DFT results

r2SCAN with HSE06 band edges run on Ag2CdO4 (silver cadmium oxide) (I4_1/a), Ag self-interstitial (remark: further charges may be stable) finished: E_rel (e⁻ capture at q = +2) = 0.20 eV, average phonon energy for electron capture in charge state +2 = 34 meV, full width at half maximum of the emission band at 300 K for electron capture at charge +2 = 0.26 eV
r2SCAN with HSE06 band edges run on ordered Hf0.75Ti0.25O2 (I-42m), Ti antisite on the Hf site, Wyckoff position 4d (0, 0.5, 0.25) (remark: further charges may be stable) finished: reorganisation energy λ for hole capture by a centre of charge -1 = 0.93 eV, average phonon energy ⟨ħω⟩ for hole trapping at a defect of charge -1 = 72 meV, lower bound on the HR factor for hole capture at charge -1 = 12.9, FWHM at 300 K of the luminescence from hole capture by a centre of charge -1 = 0.65 eV